DFT results

Ti4Fe intermetallic in I4/mmm, #139 by r2SCAN meta-GGA -> energy above hull (E_hull) 61 meV per atom, cohesive energy (E_coh) 4.71 eV atom⁻¹, electronic DOS g(EF) 0.86 per eV per atom, unrenormalised electronic heat capacity coefficient 10.10 mJ/(mol K²), volumetric mass density 5.33 g/cm³
Sn2VMo2Se10 (tin vanadium molybdenum selenide) in P-3m1, #164 by PBEsol+DMFT -> linear specific heat coefficient γ 39.51 mJ/(mol K²)
Ta2PdTe6 (tantalum palladium telluride) in C2/m, #12 by r2SCAN+rVV10 -> cohesive energy (E_coh) 4.41 eV atom⁻¹, electronic DOS g(EF) 0.27 per eV per atom, unrenormalised electronic heat capacity coefficient 5.76 mJ/(mol K²), volumetric mass density 8.27 g/cm³, formation energy with SOC -0.383 eV atom⁻¹
Pb2OsO5 (lead osmium oxide) in Immm, #71 by r2SCAN meta-GGA -> energy above hull (E_hull) 0.0 meV per atom, cohesive energy (E_coh) 4.71 eV atom⁻¹, electronic DOS g(EF) 0.38 per eV per atom, unrenormalised electronic heat capacity coefficient 7.12 mJ/(mol K²), volumetric mass density 9.94 g/cm³, formation energy with SOC -1.148 eV atom⁻¹
LaCoH5 (lanthanum cobalt hydride) in Immm, #71, at 4 GPa by PBEsol+DMFT -> linear specific heat coefficient γ 3.304 mJ/(mol K²)
TiZrCoSi2 (titanium zirconium cobalt silicide) in F222, #22 by PBEsol+DMFT -> linear specific heat coefficient γ 25.655 mJ/(mol K²)
LaPd2Ga intermetallic in P63/mmc, #194 by PBEsol+DMFT -> linear specific heat coefficient γ 4.592 mJ/(mol K²)
GdNi4In intermetallic in F-43m, #216 by PBEsol+DMFT -> linear specific heat coefficient γ 13.404 mJ/(mol K²)
Pd4PtAu7 in P-3m1 by r2SCAN meta-GGA -> energy above hull (E_hull) 46 meV per atom, cohesive energy (E_coh) 3.89 eV atom⁻¹, electronic DOS g(EF) 0.49 per eV per atom, unrenormalised electronic heat capacity coefficient 13.9 mJ/(mol K²), volumetric mass density 16.85 g/cm³, formation energy with SOC -0.060 eV atom⁻¹
Zr3Ni2CuAl3 intermetallic in P-62m, #189 by r2SCAN meta-GGA -> energy above hull (E_hull) 36 meV per atom, cohesive energy (E_coh) 5.15 eV atom⁻¹, electronic DOS g(EF) 0.46 per eV per atom, unrenormalised electronic heat capacity coefficient 9.81 mJ/(mol K²), volumetric mass density 6.14 g/cm³
CaCo2O6 (calcium cobalt oxide) in P-31m, #162 by PBEsol+DMFT -> linear specific heat coefficient γ 89.352 mJ/(mol K²)
GeNb4Te4 in Pbam, #55 by r2SCAN+rVV10 -> energy above hull (E_hull) 0.0 meV per atom, cohesive energy (E_coh) 5.16 eV atom⁻¹, electronic DOS g(EF) 0.15 per eV per atom, unrenormalised electronic heat capacity coefficient 3.24 mJ/(mol K²), volumetric mass density 6.62 g/cm³, formation energy with SOC -0.583 eV atom⁻¹